Formula; Functional; Work of separation [J/m²]; Shortest distance across [Å]; Interface dipole [eV]
hexagonal BN(0001) on a Cu2HgGeS4(110) substrate; r2SCAN+rVV10; 0.205; 3.08; -0.194
P-1 Mg2V2O7(001) on P42/mnm TiO2(100); r2SCAN+rVV10; 0.836; 1.94; 0.414